## Pt2AgZn (space group P4/mmm, #123), at a pressure of 6 GPa
HISS results
lowest ω_opt(Γ) (< 0 if imaginary): 79.50 1/cm

## InGa5P3As3 (space group Pmm2, #25), neutral Ga-site vacancy (VGa) (next to 3 As and 1 P), calculated in a cell of 24 atoms
LDA results
calculated widest DOS gap near the Fermi level EF: 0.248 eV
calculated HOMO-LUMO energy gap ΔEHL: 0.000 eV

## CaAg2V4O12 (space group P4/nbm)
r²SCAN results
energy above hull (E_hull): 0.0 meV per atom
E_coh: 5.52 eV/atom
ρ: 4.07 g/cm^3

## Y2NiCoO6 (space group R-3)
HSE results
calculated minimum direct band gap: 2.07 eV

## RbGdP2S6 (space group P-1, #2)
HSE results
calculated minimum direct band gap: 3.49 eV

## MnGaGe (space group P4/nmm, #129), temperature: 300 K
r²SCAN results
median MFP of heat-carrying phonons: 23 nm
median vg of heat-carrying phonons: 2.4 km/s
median heat-carrier lifetime: 9.7 ps

## ScTiGe (space group P4/nmm)
GGA-PBEsol results
density of states N(E) averaged over approximately EF ± 0.4 eV: 0.889 states/eV per atom
max. Γ phonon freq. (computed cell): 309.3 1/cm

## Ca2PtZn4Ge3 (space group P-4m2, #115)
r²SCAN results
Ca 3d PDOS at EF (states/eV/Ca atom): 0.29
Pt 5d PDOS at EF (states/eV/Pt atom): 0.24
Zn 3d PDOS at EF (states/eV/Zn atom): 0.012
Ge 4s PDOS at EF (states/eV/Ge atom): 0.026
Ge 4p PDOS at EF (states/eV/Ge atom): 0.33

## Ba2In5Sn3 (space group Ibam, #72)
r²SCAN results
ρλ product along the least favorable axis: 84.3 ×10⁻¹⁶ Ω m²

## Cd8Zn8OSe8S7 (space group P1, #1), NSP calculation
r²SCAN results
heat of formation: -0.8 eV/atom

## Cu2TiTe3 (space group C2/m), Sb on Te's site, site 4i at 0.25 0 0.21, in the growth that favours it most
r2SCAN with HSE06 band edges results
formation energy (EF = Eg/2): 0.32 eV

## Ca2NdRuO6 (space group Fm-3m, #225), lattice parameters set to Ba2NdRuO6 values
GGA-PBEsol results
remark: doubtful
calculated band gap: 0.0 eV

## Sb(SeO3)F (space group P2_1/m, #11), hole carriers
r2SCAN with spin–orbit coupling results
maximum PF/τ at 300 K: 25 ×10¹⁰ W/(m K² s)
maximum PF/τ at 600 K: 56 ×10¹⁰ W/(m K² s)
maximum PF/τ at 900 K: 71 ×10¹⁰ W/(m K² s)

## TiCu6Zn5 (space group Cmmm, #65)
r²SCAN results
number of electrons in occupied 3d states per Ti atom: 3.2
DOS-weighted average of E − EF over occupied Ti 3d states: -2.04 eV
number of electrons in occupied 3d states per Cu atom: 9.8
DOS-weighted average of E − EF over occupied Cu 3d states: -3.58 eV
number of electrons in occupied 3d states per Zn atom: 10
DOS-weighted average of E − EF over occupied Zn 3d states: -7.78 eV

## Mg2CdTe3 (space group Cc, #9), antisite Cd on the Te sublattice (CdTe), 4a site at (0.37, 0.09, 0.12)
r2SCAN+rVV10 with HSE06 band edges results
zero-phonon line energy E_ZPL for capture of an electron by the defect with charge +1: 1.46 eV
lattice relaxation energy for electron capture by the +1 charge state: 0.97 eV
average phonon energy ⟨ħω⟩ for electron trapping at a defect of charge +1: 11 meV
lower bound to the Huang-Rhys S factor for electron capture at a centre in charge state +1: 92.2
classical NMP barrier (e⁻ capture, initial charge state +1): 0.06 eV

## Ga3AlN4 (space group Pm, #6)
r²SCAN results
rms displacement of Ga along the a axis at 298 K: 0.058 angstrom
Ga rms displacement from equilibrium along b, ⟨u_b²⟩^(1/2), at 298 K: 0.056 angstrom
Ga c-axis RMS displacement at 298 K: 0.057 angstrom
rms displacement of Al along the a axis at 298 K: 0.058 angstrom
Al rms displacement from equilibrium along b, ⟨u_b²⟩^(1/2), at 298 K: 0.057 angstrom
Al c-axis RMS displacement at 298 K: 0.057 angstrom

## NaBa4Al2B8O18Cl3 (space group P4_2nm, #102)
r²SCAN results
energy above hull (E_hull): 0.0 meV per atom
E_coh: 6.28 eV/atom
ρ: 3.66 g/cm^3

## europium orthovanadate, (001)-oriented film, ≈11 Å thick, O → S substitution at the outermost O sites
GGA-PBEsol results
density of states N(E) averaged over approximately EF ± 0.2 eV: 1.688 states/eV per atom
electron spin polarization in an energy window around EF: 95.63 %
maximum local spin moment: 6.401 Bohr magnetons

## Fm-3m TiN(100) on F-43m GaN(100)
r2SCAN+rVV10 results
d_min (film–substrate): 1.81 angstrom
interface dipole: -4.63 eV

## Cs3AuSn4 (space group Pmmn, #59)
HSE results
calculated minimum direct band gap: 1.23 eV

## PtSe2O8 (space group C2/m)
rVV10 results
remark: doubtful: it relaxed to a cell whose proportions differ from the given one's by over 8%
heat of formation: -0.5 eV/atom

## Ca4N2S (space group I41/amd)
r2SCAN+rVV10 results
ρ: 2.58 g/cm^3
formation energy ΔEcp relative to the most competing phases: 48 meV per atom
E_coh: 4.46 eV/atom

## MgCoO2 (space group P2_1/m, #11), temperature: 300 K
r2SCAN+U results
wavenumber below which modes carry 50% of the heat in a polycrystal with 100 nm grains: 130 1/cm
wavenumber below which modes carry 90% of the heat in a polycrystal with 100 nm grains: 363 1/cm

## C2H5N3O4S2 (space group P2_12_12_1, #19)
r2SCAN+rVV10 results
number of electrons in occupied 2p states per N atom: 3.6
occupied N 2p band centre relative to the VBM: -5.36 eV
number of electrons in occupied 3p states per S atom: 2.5
occupied S 3p band centre relative to the VBM: -4.32 eV